Compound & Space group & Case & Theory & Remark & Result & experimental value \\
\hline
monoclinic IrSbSe$_{4}$ & C2/m, No. 12 & - & r2SCAN + spin-orbit coupling & The undoped crystal's own electrons and holes change the coefficient by 10 μV/K or more up to 10¹⁸ per cm³ at 600 K and up to 10¹⁹ at 900 K, and the second set's often at heavier doping and lower temperature too. Those values hang on the gap, and on giving electrons and holes the same relaxation time. r2SCAN usually makes a gap too narrow. HSE06 gives these bands a gap of 0.95 eV & thermopower S at 300 K (undoped, direction of third-highest electrical conductivity) -398 μV/K; thermopower S at 600 K (undoped, direction of third-highest electrical conductivity) -87 μV/K; thermopower S at 900 K (undoped, direction of third-highest electrical conductivity) 8 μV/K & - \\
orthorhombic La$_{2}$Zn$_{4}$Al$_{3}$Si & C222, No. 21 & gold incorporated on the zinc sublattice (site 2 of 3), 1 in 12 & AM05 & - & D(E) averaged from about 0.4 eV below to about 0.4 eV above E$_{F}$ 0.305 states/eV per atom & - \\
monoclinic KCa(NH$_{2}$)$_{3}$ & P2$_{1}$/c, No. 14 & (100) face, a half layer of H termination above a half layer of H and N, from the bulk band edges & DFT-r2SCAN & - & CBM depth below vacuum 1.1 eV & - \\
tetragonal FeAlSn & I4mm, No. 107 & - & DFT-r2SCAN & - & formation energy 0.2 eV atom⁻¹ & - \\
Co2Al2Ge & P-3m1 & - & MACE-MPA-0 (machine-learned potential) & - & formation energy -0.4 eV atom⁻¹ & - \\
rhombohedral Hf$_{2}$InC & R-3m, No. 166 & - & DFT-r2SCAN & - & elastic shear modulus 93.9 GPa; Young's modulus E 229 GPa; Poisson's ratio σ 0.22; mass density 11.4 g/cm^3; modulus of hydrostatic compression 136 GPa; universal anisotropic index 0.46 & Hf2InC (P63/mmc): density 11.57 g/cm³ (theoretical density from lattice parameters) \\
tetragonal Hg$_{4}$SSe$_{2}$Te & P4mm, No. 99 & - & DFT-PBEsol & - & D(E) averaged from about 0.2 eV below to about 0.2 eV above E$_{F}$ 0.517 states/eV per atom; modulus of rigidity (Hill average) 19.74 GPa; polycrystalline Young's modulus (Hill) 53.64 GPa; C$_{11}$ 94.97 GPa; C$_{12}$ 58.56 GPa; C$_{13}$ 47.45 GPa & - \\
Na2SrSnS4 & R3c & - & DFT-r2SCAN & - & second-order elastic constant C$_{11}$ 51.1 GPa; second-order elastic constant C$_{12}$ 18.1 GPa; second-order elastic constant C$_{13}$ 17.2 GPa; second-order elastic constant C$_{33}$ 68.6 GPa; second-order elastic constant C$_{44}$ 15.1 GPa; second-order elastic constant C$_{14}$ -2.1 GPa & - \\
hexagonal YAg$_{2}$In & P6$_{3}$/mmc, No. 194 & - & DFT-r2SCAN & - & average QTAIM charge of Y 1.72 e; average QTAIM charge of Ag -0.83 e; average QTAIM charge of In -0.05 e & - \\
orthorhombic Sr$_{2}$Cu$_{2}$In & Immm, No. 71 & - & DFT-r2SCAN & - & bulk modulus B$_{0}$ 42 GPa & - \\
zinc-blende CoO & F-43m, No. 216 & - & r2SCAN+U & - & distance to the convex hull 0.0 meV/atom; mass density 5.25 g/cm^3 & CoO (fcc, Fm-3m): density 6.45 g/cm³ \\
Ca4BiNTe & Cmcm & (103) surface, ending in Ca4BiNTe over Ca4BiNTe, from the bulk band edges & r2SCAN+rVV10 & - & surface ionisation energy 3.2 eV & - \\
rhombohedral Na$_{3}$MoO$_{3}$F$_{3}$ & R3, No. 146 & - & DFT-r2SCAN & - & mean vibrational wavenumber of the Na sublattice 199 cm-1; mean vibrational wavenumber of the Mo sublattice 290 cm-1; mean vibrational wavenumber of the O sublattice 446 cm-1; mean vibrational wavenumber of the F sublattice 283 cm-1 & - \\
C6H3I3 & P212121 & at 1.5 GPa & rVV10 & without LO-TO splitting & highest-frequency Γ mode without LO–TO splitting 3108 cm-1 & - \\
Ca(N2H4)2(BH4)2 & C2/m & - & r2SCAN+rVV10 & - & second-order elastic constant C$_{44}$ 8.5 GPa; second-order elastic constant C$_{55}$ 10.8 GPa; second-order elastic constant C$_{66}$ 6.5 GPa; second-order elastic constant C$_{15}$ -2.0 GPa; second-order elastic constant C$_{25}$ 3.6 GPa; second-order elastic constant C$_{35}$ 0.1 GPa & - \\
Cu2MgSiTe4 & I-42m & Ho on Cu's site & r2SCAN+rVV10 with HSE06 band edges & further charges may be stable & zero-phonon line (ZPL) for hole capture at q = 0 0.87 eV; d$_{FC}$ (hole capture, initial charge state 0) 0.32 eV; avg. phonon energy (h⁺ capture at q = 0) 18 meV; lower bound on the Huang–Rhys factor S for hole capture in charge state 0 17.2; classical barrier height E$_{b}$ for nonradiative h⁺ capture at q = 0 0.25 eV; vertical emission energy for radiative hole capture by the 0 state 0.56 eV & - \\
rhombohedral Co$_{4}$AlGe$_{3}$ & R3, No. 146 & - & r2SCAN+DMFT at 600 K with a fixed double counting, paramagnetic & - & DMFT bandgap E$_{g}$ in the PM phase 0.0 eV; largest instantaneous local magnetic moment along one axis from DMFT 1.36 μ_B; largest long-lived local moment along one axis in paramagnetic DMFT 0.26 μ_B & - \\
orthorhombic CoInZrS$_{3}$ & Cmcm, No. 63 & - & DFT-r2SCAN & - & average spin moment m$_{s}$ per Co site including the moments it induces 1.92 μ_B & - \\
rhombohedral GaAl$_{4}$N$_{2}$As$_{3}$ & R3m, No. 160 & (11-20) face, 7.3 Å film & DFT-r2SCAN & - & mean distance to the closest neighbouring atom 2.119 Å; film thickness measured between the outermost atomic centers 7.002 Å; min. internuclear distance 1.804 Å & - \\
orthorhombic Mg$_{2}$NiO$_{3}$ & Immm, No. 71 & - & r2SCAN+U & - & root-mean-square displacement of Mg along one axis at 0 K 0.047 Å; root-mean-square displacement of Ni along one axis at 0 K 0.037 Å; root-mean-square displacement of O along one axis at 0 K 0.051 Å & - \\
Sr2Cu2US5 & No. 12 & - & DFT-r2SCAN & - & electron effective mass for density of states calculations 4.8 m_e; effective density of states at the conduction band edge at 300 K 2.6e+20 per cm³; splitting between the lowest CB and the next like-spin CB 0.02 eV; energy separation to the opposite-spin conduction band minimum 0.41 eV; hole eff. mass 4.4 m_e; DOS effective mass m*$_{DOS}$ (holes) 5.8 m_e & - \\
In3Ga2P5 & Imm2 & - & PET-MAD-S 1.6 (machine-learned potential) & - & modulus of rigidity (Hill average) 37.86 GPa; polycrystalline Young's modulus (Hill) 96.13 GPa; Poisson's ratio ν$_{H}$ in the Hill approximation 0.270; empirically predicted hardness H$_{V}$ 5.716 GPa; longitudinal sound velocity v$_{l}$ (polycrystalline) 5.146 km/s; transverse elastic wave velocity in the polycrystal 2.890 km/s & - \\
SrLaNi4Si2 & No. 187 & - & DFT-r2SCAN & - & occupation n_3p per Si atom 3.3; centre of gravity of the occupied Si 3p states with respect to the Fermi energy -3.46 eV & - \\
Ta2Nb2CN & P3m1 & (11-20) surface, 7.8 Å film & DFT-HSE06 & doubtful: it includes the strain energy of another functional's geometry & surface energy γ 3.3 J/m2 & - \\
trigonal ScAl$_{3}$Ga$_{2}$N$_{6}$ & P3m1, No. 156 & - & DFT-PBEsol & - & bulk modulus B$_{0}$ 184 GPa & - \\
monoclinic C$_{7}$H$_{7}$BN$_{2}$O & P2$_{1}$/c, No. 14 & - & r2SCAN+rVV10 & - & electron effective mass for density of states calculations 11 m_e; effective density of states at the conduction band edge at 300 K 8.7e+20 per cm³; energy separation between the two lowest conduction bands 0.00 eV; hole eff. mass 2.9 m_e; DOS effective mass m*$_{DOS}$ (holes) 4.0 m_e; valence band effective density of states N$_{v}$ at 300 K 2e+20 per cm³ & - \\
orthorhombic AgS & Pbca, No. 61 & - & DFT-HSE06 & - & computed min. direct gap 1.92 eV; computed E$_{g}$ (with SOC) 1.73 eV & - \\
orthorhombic Ba$_{3}$H$_{5}$Cl & Cmcm, No. 63 & - & DFT-r2SCAN & - & EFG V$_{zz}$ (Cl) -0.37 ×10²¹ V/m²; chlorine electric field gradient (EFG) asymmetry parameter 0.96; Cl NQCC (absolute value) 0.732 MHz; highest pure quadrupole resonance frequency of chlorine 0.419 MHz & - \\
cubic Ag$_{3}$NbS$_{4}$ & P-43m, No. 215 & conduction electrons & HSE06 + spin-orbit coupling & - & peak τ-scaled power factor σS²/τ at 300 K 14 ×10¹⁰ W/(m K² s); peak τ-scaled power factor σS²/τ at 600 K 25 ×10¹⁰ W/(m K² s); peak τ-scaled power factor σS²/τ at 900 K 27 ×10¹⁰ W/(m K² s) & - \\
monoclinic La$_{2}$ZnSe$_{4}$ & P2$_{1}$/m, No. 11 & - & r2SCAN+rVV10 & - & EFG V$_{zz}$ (Zn) -1.14 ×10²¹ V/m²; zinc electric field gradient (EFG) asymmetry parameter 0.72; Zn NQCC (absolute value) 3.37 MHz; highest pure quadrupole resonance frequency of zinc 0.933 MHz & - \\
orthorhombic AlBAsSb & Pmm2, No. 25 & - & DFT-r2SCAN & - & formation energy 0.1 eV atom⁻¹ & - \\
orthorhombic NiFeF$_{4}$ & Pnc2, No. 30 & - & DFT-HSE06 & - & computed energy band gap 3.7 eV & - \\